NaSbO2 in P21/m was studied in HSE06+D3, where its formation energy equals -1.51 eV per atom.